Calculated properties

| crystal | space group | system | method | remark | formation energy with Fermi level in mid gap [eV] |
|---|---|---|---|---|---|
| PtSnSe | Pca21 | F on Se's site, in the growth that favours it most | r²SCAN with HSE06 band edges | further charges may be stable | 1.08 |
| RuP3 | No. 2 | S_P, 2i site at (0.18, 0.05, 0.94), under the growth conditions most favorable for the defect | r²SCAN with HSE06 band edges | further charges may be stable | 0.34 |
| Pb2NbO8Se2Cl | No. 4 | F_O, under growth conditions most conducive to the defect, on the 2a site at (0.33, 0.51, 0.76) | r²SCAN with HSE06 band edges | further charges may be stable | 0.01 |
| MgCu2SiSeS3 | No. 8 | N_S, under growth conditions most conducive to the defect, on the 2a site at (0.89, 0, 0.73) | r²SCAN with HSE06 band edges | further charges may be stable | 1.82 |
| perovskite HfSrS3 | No. 62 | Eu_Sr, in the growth environment that most promotes this defect | r²SCAN with HSE06 band edges | - | -0.02 |
| ordered Mg0.5Zn0.5Se | No. 31 | Li_Mg, in the growth environment that most promotes this defect | r²SCAN+rVV10 with HSE06 band edges | further charges may be stable | 0.08 |
| Cu3In2GaSe6 | C2 | Ni on Cu's site, site 4c at 0.17 0.5 0.33, in the growth that favours it most | r²SCAN with HSE06 band edges | - | 0.28 |
| LaSb3Te6 | P21/m | Mg on La's site, in the growth that favours it most | r²SCAN+rVV10 with HSE06 band edges | - | 0.53 |
| ordered Mg0.2Cd0.8S | No. 82 | Vac_Mg, in the growth environment that most promotes this defect | r²SCAN+rVV10 with HSE06 band edges | - | 2.21 |
| Li2CaGeO4 | I-42m | Ge vacancy, in the growth that favours it most | r²SCAN with HSE06 band edges | further charges may be stable | 5.26 |
| CuAg2AsO4 | No. 1 | Cu_As, in the growth environment that most promotes this defect | r²SCAN with HSE06 band edges | further charges may be stable | 3.48 |
| NaKS | No. 62 | H_i, in the growth environment that most promotes this defect | r²SCAN with HSE06 band edges | - | 1.56 |